Calculated properties

formula & symmetry & case & theory & result \\
\hline
cubic ZrRh & Pm-3m & - & r2SCAN meta-GGA & Zr 4d partial density of states at the Fermi level per eV per Zr atom 0.89; Rh 4d partial density of states at the Fermi level per eV per Rh atom 0.71 \\
rhombohedral Li2HCl & R-3m & +3% biaxial strain in the (0001) plane, other dimensions held & HSE06@PBE & calculated bandgap energy 4.98 eV \\